Computed values

We ran DFT (r2SCAN) on Mn2CrGeS6 [R3] and found that its elastic constant (C11) is 138 GPa, its elastic constant (C12) is 59.8 GPa, its elastic constant (C13) is 56.5 GPa, its elastic constant (C33) is 127 GPa, its elastic constant (C44) is 39.8 GPa and its elastic constant (C14) is -5.3 GPa.
When MoRu2B4 (molybdenum ruthenium boride) [Immm] is calculated with DFT (r2SCAN), the elastic constant (C44) is 137 GPa, the elastic constant (C55) is 206 GPa and the elastic constant (C66) is 170 GPa.
When Y2NiAlO6 [P21/c] is calculated with r2SCAN+U, the elastic constant (C11) is 312 GPa, the elastic constant (C12) is 138 GPa, the elastic constant (C13) is 144 GPa, the elastic constant (C22) is 264 GPa, the elastic constant (C23) is 119 GPa and the elastic constant (C33) is 334 GPa.
We ran DFT (r2SCAN) on intermetallic Rh2Cd5 [Pbam] and found that its elastic constant (C44) is 32.3 GPa, its elastic constant (C55) is 43.8 GPa and its elastic constant (C66) is 25.6 GPa.
When Ge2ON2 [Cmc21] is calculated with DFT (r2SCAN), the elastic constant (C11) is 182 GPa, the elastic constant (C12) is 42.9 GPa, the elastic constant (C13) is 32.0 GPa, the elastic constant (C22) is 159 GPa, the elastic constant (C23) is 17.1 GPa and the elastic constant (C33) is 253 GPa.
When Er3BeCrS7 [P63] is calculated with DFT (r2SCAN), the elastic constant (C11) is 105 GPa, the elastic constant (C12) is 22.1 GPa, the elastic constant (C13) is 36.8 GPa, the elastic constant (C33) is 133 GPa and the elastic constant (C44) is 47.8 GPa.
We ran DFT (r2SCAN) on intermetallic ScCu4Ga2 [R-3m] and found that its elastic constant (C11) is 207 GPa, its elastic constant (C12) is 86.6 GPa, its elastic constant (C13) is 72.4 GPa, its elastic constant (C33) is 130 GPa, its elastic constant (C44) is 26.4 GPa and its elastic constant (C14) is 40.7 GPa.
When V2Si2O7 [P-1] is calculated with r2SCAN+U, the elastic constant (C24) is 31.5 GPa, the elastic constant (C25) is -1.8 GPa, the elastic constant (C26) is 26.7 GPa, the elastic constant (C34) is 10.3 GPa, the elastic constant (C35) is 27.7 GPa and the elastic constant (C36) is -0.5 GPa.
We ran DFT (r2SCAN) on intermetallic Sc4CuAl [Cm] and found that its elastic constant (C46) is -1.1 GPa.
When intermetallic La2Co2Al [C2/c] is calculated with DFT (r2SCAN), the elastic constant (C46) is -3.4 GPa.
We ran DFT (r2SCAN) on intermetallic NbNi2Pd [Pmmn] and found that its elastic constant (C44) is 82.0 GPa, its elastic constant (C55) is 37.5 GPa and its elastic constant (C66) is 47.8 GPa.
When V4Si2N [Pbam] is calculated with DFT (r2SCAN), the elastic constant (C11) is 415 GPa, the elastic constant (C12) is 140 GPa, the elastic constant (C13) is 154 GPa, the elastic constant (C22) is 392 GPa, the elastic constant (C23) is 110 GPa and the elastic constant (C33) is 307 GPa.
We ran DFT (r2SCAN) on NaSbP2S6 [P21/c] and found that its elastic constant (C44) is 13.4 GPa, its elastic constant (C55) is 9.0 GPa, its elastic constant (C66) is 13.2 GPa, its elastic constant (C15) is -0.7 GPa, its elastic constant (C25) is 0.9 GPa and its elastic constant (C35) is -0.3 GPa.
We ran r2SCAN+U on TlCrP2O7 [P21/c] and found that its elastic constant (C46) is 0.4 GPa.
When K4SnO4 (potassium tin oxide) [P-1] is calculated with DFT (r2SCAN), the elastic constant (C11) is 67.0 GPa, the elastic constant (C12) is 26.2 GPa, the elastic constant (C13) is 26.9 GPa, the elastic constant (C22) is 63.1 GPa, the elastic constant (C23) is 31.6 GPa and the elastic constant (C33) is 53.1 GPa.
We ran DFT (r2SCAN) on BaFe2S3 (barium iron sulfide) [Pm] and found that its elastic constant (C46) is 0.9 GPa.